Q: What does HISS give for Hg2ZnSSe2 [P3m1]?
A: The unit cell volume is 307.1 Å³, the number of formula units Z is 2 and the volume per atom is 25.59 Å³.